First-principles data

Crystal  Symmetry  Theory  Resistivity times mean free path along worst axis [×10⁻¹⁶ Ω m²]
hexagonal Ni$_{2}$LaGe  No. 194  r²SCAN  32.4
MgCuAu4Zn2  R-3m  r²SCAN  12.7
monoclinic AgPt$_{4}$Ba$_{8}$  No. 8  r²SCAN  117
tetragonal TaSc$_{2}$Ge$_{2}$  No. 127  r²SCAN  134